First-principles data

Formula  Space group  System  Functional  Result
CoNi₂Cu₂  I4/mmm, no. 139  -  r2SCAN  density ρ 9.24 g/cm³; energy relative to the most stable decomposition products 25 meV/atom; cohesion energy 4.35 eV atom⁻¹; DOS(EF) 0.61 per eV per atom
LuPd₂Si₂  I4/mmm, no. 139  -  r2SCAN  electron-phonon resistivity at 300 K 15.4 uOhm cm
CsYW2O8  P2/c  -  HSE06  magnetic moment per atom 0.00 Bohr magnetons per atom
KF  Fm3̄m, no. 225  +1% (001) biaxial strain  PBEsol  lowest optical-branch frequency at the BZ center (negative for an imaginary mode) 167.1 1/cm